Computed values

compound	symmetry	case	theory	remark	result
glassy Si₀.₆₆Zn₀.₁₈Al₀.₁₆O₁.₇₄	-	-	r2SCAN+rVV10	a learned potential made the glass	Cahill minimum lattice thermal conductivity at 300 K 1.0 W/(m K); Cahill-Pohl lower limit to the thermal conductivity at high T 1.2 W/(m K); P-wave velocity V_P 5.57 km/s; shear sound velocity 3.30 km/s
SrLa₃Ge₈	P4̄m2	-	r²SCAN	-	⟨q_Bader⟩(Sr) 1.38 e; ⟨q_Bader⟩(La) 1.49 e; ⟨q_Bader⟩(Ge) -0.73 e
OsSb₂O₆	P1̄	-	HSE06	-	theoretical band gap 1.53 eV
YVW2O8	P2/c	-	HSE06	-	highest V on-site moment magnitude within atom-centered spheres 1.62 μ_B; highest W on-site moment magnitude within atom-centered spheres 0.40 μ_B
MnP-type RhAs (011) surface	-	-	r²SCAN	-	workfunction 4.88 eV
Ni₂SnSb	Amm2	-	PBEsol+DMFT	-	maximum long-time d-shell magnetic moment in the paramagnetic phase 0.036 μ_B; instantaneous d-shell moment (maximum over sites) 0.957 μ_B; effective mass enhancement 1.205
Ba6Pd2P	Pnnm	-	r²SCAN	-	DOS at the Fermi level 0.53 per eV per atom
SrPdGa₃	Cmcm	neutral missing Sr atom, μ_Sr at the Sr-rich limit	r²SCAN	-	formation energy before geometry optimization 3.75 eV; change in net magnetic moment 0.0 μ_B
SnGeO4	I41md	at 600 K	r²SCAN	-	grain-interior phonon thermal conductivity parallel to a at 100 nm grain size 5.0 W/(m K); b-axis lattice thermal conductivity of a single 100 nm grain 5.0 W/(m K); lattice thermal conductivity along the c axis within a single 100 nm grain 7.6 W/(m K)
Ca₃Au₂Pb₃	P6̄2m	-	r²SCAN	-	real part of the relative permittivity at 633 nm -13; imaginary part of the dielectric function at 633 nm 16
C₈H₁₄CdCl₂N₆O₂	P1̄	-	r2SCAN+rVV10	-	effective hole mass along a direction 7° from the a axis 6.9 mₑ; effective mass of holes at 9° to the ac-plane normal 34 mₑ
Ca₆HfS₈	Fm3̄m	p-type carriers	HSE06 with spin–orbit coupling	-	absolute Seebeck coefficient S(T = 900 K) at doping level N = 1e+18 cm⁻³ 732 uV/K; absolute Seebeck coefficient S(T = 900 K) at doping level N = 1e+19 cm⁻³ 534 uV/K; absolute Seebeck coefficient S(T = 900 K) at doping level N = 1e+20 cm⁻³ 338 uV/K; absolute Seebeck coefficient S(T = 900 K) at doping level N = 1e+21 cm⁻³ 158 uV/K